Computed values

| Formula | Space group | System | Theory | Result |
|---|---|---|---|---|
| CaIr2O6 | P-31m | (0001) surface, ending in half a plane of Ca over 3 O, from the bulk band edges | r2SCAN meta-GGA | surface EA 5.70 eV |
| Ca7CuPt2O12 | C2 | - | HSE06 hybrid DFT | computed E_gap 3.18 eV |
| AgFe(SO4)2 | #12 | - | HSE06 hybrid DFT | computed minimum direct energy gap 2.59 eV |
| BaSe2O5 | #14 | - | r2SCAN shifted to the HSE06 gap | refractive index at 589 nm in a direction 18° from the a axis 1.88; refractive index along the b axis at 589 nm 1.90; refractive index (589 nm, 21° from c) 1.94 |
| Rb2Cu2PdBr6 | #12 | - | r2SCAN+rVV10 | VB1–VB2 splitting 0.03 eV |
| La3TiO6 | #36 | - | r2SCAN+U | Bader volume averaged over La sites 19.0 Å³; Bader volume averaged over Ti sites 10.6 Å³; Bader volume averaged over O sites 15.7 Å³ |
| La2TeS2 | P-3m1 | - | r2SCAN+rVV10 | main component V_zz of the EFG tensor at La 3.24 ×10²¹ V/m²; quadrupole asymmetry parameter for lanthanum 0.00; size of the La NMR quadrupolar coupling C_Q 16.2 MHz; highest ν_NQR(La) 3.46 MHz; main component V_zz of the EFG tensor at Te -0.96 ×10²¹ V/m²; quadrupole asymmetry parameter for tellurium 0.00 |
| Lu2(CN2)3 | R-3c | electrons | r2SCAN with spin–orbit coupling | S at carrier concentration 1e+18 cm⁻³ and T = 300 K -709 μV/K; S at carrier concentration 1e+19 cm⁻³ and T = 300 K -511 μV/K; S at carrier concentration 1e+20 cm⁻³ and T = 300 K -314 μV/K; S at carrier concentration 1e+21 cm⁻³ and T = 300 K -129 μV/K |
| CaPb2SnTe4 | #123 | +2.4% biaxial strain in the (001) plane, other dimensions held | r2SCAN meta-GGA | wavenumber of the lowest-lying optical phonon at the Brillouin zone centre (negative if imaginary) -64.76 cm-1 |
| Cs2Cd2PBi | #99 | - | DFT-LDA | K_0 29 GPa |
| Sc2NbMn5B2 | P4/mbm | - | r2SCAN meta-GGA | Bader volume averaged over Sc sites 10.5 Å³; Bader volume averaged over Nb sites 17.5 Å³; Bader volume averaged over Mn sites 14.2 Å³; Bader volume averaged over B sites 11.3 Å³ |
| (0 0 1) MgP4 surface | #14 | Mg-terminated, with P beneath and, on the other side, P-terminated, with 2 P beneath | r2SCAN meta-GGA | avg. surface energy γ_s 0.94 J m-2; azimuthally averaged mean surface stress (tensile > 0) -0.7 N/m |